First-principles data

DFT-r2SCAN run on LaAl2Ge2 [I4/mmm] finished: imaginary dielectric function ε_2 (interband only) at 0.5 eV = 28, imaginary dielectric function ε_2 (interband only) at 0.75 eV = 32, imaginary dielectric function ε_2 (interband only) at 1 eV = 25, imaginary dielectric function ε_2 (interband only) at 1.25 eV = 25, imaginary dielectric function ε_2 (interband only) at 1.5 eV = 25, imaginary dielectric function ε_2 (interband only) at 2 eV = 24
DFT-r2SCAN run on Zr4RhZn [I422] finished: imaginary dielectric function ε_2 (interband only) at 3 eV = 15, imaginary dielectric function ε_2 (interband only) at 5 eV = 8.6
DFT-r2SCAN run on Sc2CuSb4 [P-4m2] finished: imaginary dielectric function ε_2 (interband only) at 0.5 eV = 27, imaginary dielectric function ε_2 (interband only) at 0.75 eV = 20, imaginary dielectric function ε_2 (interband only) at 1 eV = 25, imaginary dielectric function ε_2 (interband only) at 1.25 eV = 25, imaginary dielectric function ε_2 (interband only) at 1.5 eV = 19, imaginary dielectric function ε_2 (interband only) at 2 eV = 19
DFT-r2SCAN run on Hf2Pd9Pt [P4/mmm] finished: imaginary dielectric function ε_2 (interband only) at 3 eV = 21, imaginary dielectric function ε_2 (interband only) at 5 eV = 7.7
DFT-r2SCAN run on platinum(III) oxide [Cmmm] finished: imaginary dielectric function ε_2 (interband only) at 0.5 eV = 19, imaginary dielectric function ε_2 (interband only) at 0.75 eV = 10, imaginary dielectric function ε_2 (interband only) at 1 eV = 14, imaginary dielectric function ε_2 (interband only) at 1.25 eV = 9.2, imaginary dielectric function ε_2 (interband only) at 1.5 eV = 10, imaginary dielectric function ε_2 (interband only) at 2 eV = 15
DFT-r2SCAN run on LaAg2GaGe [P4/nmm] finished: imaginary dielectric function ε_2 (interband only) at 3 eV = 11, imaginary dielectric function ε_2 (interband only) at 5 eV = 6.6
DFT-r2SCAN run on Hf6RuTe2 [P-62m] finished: imaginary dielectric function ε_2 (interband only) at 3 eV = 16, imaginary dielectric function ε_2 (interband only) at 5 eV = 9.5
DFT-r2SCAN run on La2Pd4GaAl3 [P-4m2] finished: imaginary dielectric function ε_2 (interband only) at 3 eV = 5.4, imaginary dielectric function ε_2 (interband only) at 5 eV = 6.1
DFT-r2SCAN run on Mg3Ni2Ag [P4/mmm] finished: imaginary dielectric function ε_2 (interband only) at 3 eV = 11, imaginary dielectric function ε_2 (interband only) at 5 eV = 3.5
DFT-r2SCAN run on Sc3IrPd2 [P4/mmm] finished: imaginary dielectric function ε_2 (interband only) at 3 eV = 5.2, imaginary dielectric function ε_2 (interband only) at 5 eV = 15
DFT-r2SCAN run on BaYPt2P2 [P-3m1] finished: imaginary dielectric function ε_2 (interband only) at 0.5 eV = 19, imaginary dielectric function ε_2 (interband only) at 0.75 eV = 19, imaginary dielectric function ε_2 (interband only) at 1 eV = 26, imaginary dielectric function ε_2 (interband only) at 1.25 eV = 26, imaginary dielectric function ε_2 (interband only) at 1.5 eV = 15, imaginary dielectric function ε_2 (interband only) at 2 eV = 8.9
DFT-r2SCAN run on Ca2Au3Al4Sn [P-4m2] finished: imaginary dielectric function ε_2 (interband only) at 3 eV = 13, imaginary dielectric function ε_2 (interband only) at 5 eV = 4.6